First-principles data

compound; space group; system; method; result
KAuTe3; C2/c; -; HSE06; calculated energy band gap 1.13 eV
Mg2ZnF6; Pnnm; electrons; r2SCAN + SOC; "S (900 K, doping 1e+18 cm⁻³) -561 uV/K; S (900 K, doping 1e+19 cm⁻³) -364 uV/K; S (900 K, doping 1e+20 cm⁻³) -178 uV/K"